| Crystal | Space group | Case | Theory | Remark | Result |
|---|---|---|---|---|---|
| Y6AgZn3 | P21/m | - | DFT (r2SCAN) | - | electron occupation of the 4d subshell per yttrium atom 2.3; normalized first moment of the occupied Y 4d projected density of states about EF -1.39 eV; electron occupation of the 4d subshell per silver atom 9.7; normalized first moment of the occupied Ag 4d projected density of states about EF -5.26 eV; electron occupation of the 3d subshell per zinc atom 9.9; normalized first moment of the occupied Zn 3d projected density of states about EF -7.16 eV |
| CsFeInF6 | C2 | - | hybrid DFT (HSE06) | - | calculated smallest direct gap 2.97 eV |
| Bi12SnO20 | I23 | (100) facet, 2 O termination above 2 O and 4 Bi | DFT (r2SCAN) | - | Δz of surface O (positive away from the slab center) -0.45 Å |
| Bi2TeSe2 | R3m | - | r2SCAN+rVV10 and r2SCAN | signs depend on the cell's orientation | piezoelectric charge coefficient d15 -20.8 pC/N; piezoelectric charge coefficient d22 7.1 pC/N; piezoelectric charge coefficient d31 0.9 pC/N; piezoelectric charge coefficient d33 -13.8 pC/N |
| TbCoSn2 | P-1 | - | DFT (r2SCAN) | - | magnitude of the Co spin magnetic moment with spin-orbit coupling, excluding 4f moments 1.11 μB |
| Sr2CaCu9 | R-3m | - | DFT (r2SCAN) | - | ε1 at 633 nm -9.0; imaginary permittivity ε″ at 633 nm 9.0 |
| Cd3Zn3S4Te2 | P3m1 | - | PET-OMat-S (machine-learned potential) | - | minimum optical phonon frequency ω_min at the Γ point (imaginary modes negative) 22.30 cm-1; mean κ_lat (T = 300 K) 4.821 W/(m K); κL (⊥ c, 300 K) 4.990 W/(m K); κL along the c axis at 300 K 4.484 W/(m K); lattice thermal conductivity (κxx + κyy + κzz)/3 at 300 K with one isotope per element 4.948 W/(m K) |
| Rb4LaNp3O12 | C2/m | - | r2SCAN+U | - | net magnetic moment μ 0.00 μB per atom |
| LaTeBr | P4/nmm | - | DFT-PBEsol | without LO-TO splitting | highest-frequency Γ mode without LO–TO splitting 172 cm-1 |
| Mo0.639W0.361Se2 | P6_3/mmc | statistically disordered mixed crystal | hybrid DFT (HSE06) | - | calculated band gap with SOC 1.40 eV; calculated smallest direct gap 1.84 eV; calculated bowing constant of the band gap 0.02 eV |
| Zn3Si2As6H4 | I-42d | - | evGW0 from r2SCAN | - | minimum direct band gap (evGW0) 2.64 eV |
| YZrPd4Al2 | P-6m2 | - | DFT (r2SCAN) | metallic, and in good metals electrons carry most of the heat | Pugh ratio (K/G) 3.03; compressional wave velocity 4.97 km s⁻¹; shear sound velocity 2.38 km s⁻¹; average sound velocity 2.67 km s⁻¹; θD 304 K; minimum lattice thermal conductivity 0.79 W/(m K) |
| RhPS | P2_13 | - | DFT (r2SCAN) | - | ΔEf -0.85 eV per atom |
| CoPtZn2 | Fm-3m | - | mBEEF | doubtful: it includes the strain energy of another functional's geometry | ΔEf -0.27 eV per atom |
| Nb3Ru4Cu | I4/mmm | - | DFT (r2SCAN) | - | elastic stiffness constant C11 401 GPa; elastic stiffness constant C12 163 GPa; elastic stiffness constant C13 176 GPa; elastic stiffness constant C33 375 GPa; elastic stiffness constant C44 105 GPa; elastic stiffness constant C66 91.0 GPa |
| β-Ga2O3 | C2/m | vacancy of O next to interstitial H | DFT (r2SCAN) | - | association energy for (V_O–H_i)^3+ from V_O^2+ + H_i^1+ (isolated defects minus complex) -0.50 eV |